Simulation summary

Q: What does rev-vdW-DF2 give for ordered InP₀.₇₅Sb₀.₂₅ (space group R3m, No. 160)?
A: The softest optical mode frequency at q = 0 (negative if unstable) is 23.71 cm^-1.

Q: What does PET-OMat-S (machine-learned potential) give for LaCu3Al2 (space group P6/mmm)?
A: The softest optical mode frequency at q = 0 (negative if unstable) is 32.14 cm^-1.

Q: What does r²SCAN give for TiPb₂OF₆ (space group P1, No. 1)?
A: The formation energy is -2.97 eV per atom.

Task: estimate the r²SCAN result for Au₂Pd₈Ge (space group C2/m, No. 12).
Answer: mean Bader effective charge Q_B of Pd -0.04 e, mean Bader effective charge Q_B of Au -0.15 e and mean Bader effective charge Q_B of Ge 0.61 e

Q: What does HSE06 give for HgAgNaSiSeTe₃ (space group P1, No. 1)?
A: The mean atomic volume is 31.5 Å3/atom.

Task: estimate the r²SCAN result for Ca2MgSi2 (space group C2/m).
Answer: N_3d(E_F) of Ca in states/(eV·Ca atom) 0.24 and N_3p(E_F) of Si in states/(eV·Si atom) 0.14

Task: estimate the HSE06 result for TaCu₃Te₂Se₂ (space group Cmm2, No. 35).
Answer: clamped-ion dielectric permittivity ε(∞) 7.07, n 2.66, birefringence 0.117, sub-bandgap reflectance 0.206 and electronic polarizability volume 30.6 Å³ per formula unit

Q: What does HSE06 give for Ba2SmCu3O7 (space group Pmmm) (remark: 4f moments left out)?
A: The largest magnitude of the magnetisation integrated over one Cu-centred atomic sphere is 0.68 μ_B.

Task: estimate the r²SCAN result for AlAu₆Ba (space group R-3m, No. 166).
Answer: ρλ figure of merit along the worst transport axis 81.2 ×10⁻¹⁶ Ω m²

Q: What does r2SCAN+rVV10 give for GaInLi₂Te₄ (space group I-4, No. 82)?
A: The elastic tensor component C11 is 39.9 GPa, the elastic tensor component C12 is 20.9 GPa, the elastic tensor component C13 is 25.9 GPa, the elastic tensor component C33 is 42.2 GPa, the elastic tensor component C44 is 19.0 GPa and the elastic tensor component C66 is 14.7 GPa.

Task: estimate the r2SCAN+rVV10 result for ZnMnIn₂F₆ (space group Fm-3m, No. 225) (under biaxial strain of -1% in the (110) plane).
Answer: mean atomic volume 14.2 Å3/atom

Task: estimate the r²SCAN result for Zn₂MgO₃ (space group Immm, No. 71).
Answer: mean atomic volume 9.6 Å3/atom